Simulation summary

* Cs2PdBiSb (C2/m), 2 + 2 superlattice: HSE06 hybrid DFT mean interatomic distance between antimony and its 3 nearest neighbouring atoms 2.702 Å, mean interatomic distance between bismuth and its 3 nearest neighbouring atoms 2.815 Å